First-principles data

r²SCAN predicts that SnSr (Pnma, orthorhombic) has a shear modulus G of 24.5 GPa, a Young's modulus of 59.9 GPa, a Poisson's coefficient ν of 0.22, a mass density of 4.92 g cm⁻³, a hydrostatic bulk modulus of 35.8 GPa and a universal anisotropy index A^U of 0.14. In experiments on SnSr (CrB type, Cmcm), the density is 5.02 g/cm³ (X-ray diffraction).
r²SCAN gives Al4FeCa (Pmma, orthorhombic) a shear modulus G of 57 GPa and a Young's modulus of 136 GPa.
r²SCAN+U predicts that SrZnMnF6 (P312) has a ΔE_hull of 27 meV per atom and a mass density of 4.04 g cm⁻³.
HSE06 predicts that a neutral In vacancy (13-fold site) in Pd5In6 (C2/m) (33-atom cell, Pd-rich) (remark: doubtful: it includes the strain energy of another functional's geometry) has a defect formation energy of 0.30 eV.
r²SCAN gives AgAsSeO6 (P312, trigonal) (at a temperature of 300 K) a lattice thermal conductivity of 5.9 W/m-K, an isotopically pure lattice thermal conductivity of 6.0 W/m-K, a κ_lat (grain size 100 nm) of 5.1 W/m-K, a lattice thermal diffusivity of 2.4 mm²/s, a volumetric specific heat at constant volume of 2.46 MJ/(m³ K) and a heat-capacity-weighted anharmonic linewidth (% of frequency) of 1.5.
r²SCAN+U gives MoYF6 (R-3, rhombohedral) an in-plane (ab) hole effective mass of 13 m_e.
r²SCAN predicts that Al7Ga6 (C2/m, monoclinic) has a plasma energy of 8.82 eV, a root mean square (RMS) electron velocity on the Fermi surface of 11.7 ×10⁵ m/s, a product of electrical resistivity ρ and carrier mean free path λ of 7.71 ×10⁻¹⁶ Ω m², a min. plasma freq. of 8.16 eV, a maximum Drude plasma frequency of 9.28 eV and a ρ_0λ along the best axis of 7.16 ×10⁻¹⁶ Ω m².
r²SCAN gives Y3Ru2Sn7 (Cmmm) a mean atoms-in-molecules (AIM) charge on Y of 1.65 e, a mean atoms-in-molecules (AIM) charge on Ru of -1.13 e and a mean atoms-in-molecules (AIM) charge on Sn of -0.39 e.
MN12-SX gives Bi2S3 (P31c) (+1.6% biaxial strain in the (0001) plane, other dimensions held) a calculated lowest direct band-gap energy E_dir of 1.897 eV. In the lab, Bi2S3 (Pnma) shows a smallest direct gap of 1.7 eV (electrodeposited film).
r²SCAN predicts that SrMg5Ag2 (Immm) has a zz component of the Sr electric-field-gradient tensor in its principal axis system of 4.82 ×10²¹ V/m², a Sr-site field-gradient asymmetry parameter of 0.03, a magnitude of the Sr quadrupole coupling constant of 35.6 MHz, a maximum strontium nuclear quadrupole resonance (NQR) frequency of 5.93 MHz, a zz component of the Ag electric-field-gradient tensor in its principal axis system of -2.60 ×10²¹ V/m² and an Ag-site field-gradient asymmetry parameter of 0.27.
r²SCAN+U gives CuAg2HF6 (Pmn2_1, orthorhombic) a 4d-projected electron count per Ag site in the occupied bands of 9.6, an occupied Ag 4d band center relative to the valence band maximum of -1.78 eV, a 3d-projected electron count per Cu site in the occupied bands of 9.1, an occupied Cu 3d band center relative to the valence band maximum of -3.75 eV, a 1s-projected electron count per H site in the occupied bands of 0.3 and an occupied H 1s band center relative to the valence band maximum of -7.92 eV.
r²SCAN+rVV10 gives monoclinic As2Te3(001) grown on rhombohedral Sb2Te3(0001) a work of separation of 0.312 J/m^2, a shortest film–substrate distance of 3.34 Å and an interface dipole (ID) of 0.0552 eV.